First-principles data

1. YCsTe2 [R3m]: vdW-DF3-opt1 cell volume V (hexagonal axes) 456.6 Å³, number of formula units Z 3, volume per atom 38.05 Å³
2. Cd5HgS3Se3 [P3m1]: SevenNet-l3i5 (machine-learned potential) conventional cell volume (12 atoms) 338.6 Å³